Calculated properties

r2SCAN+rVV10 run on CrSiSe3 [R-3], at 300 K finished: cubic forces at classical thermal displacements percent of harmonic = 16, four phonon percent of heat carrying phonons scattering = 4, tunnelling percent of conductivity = 1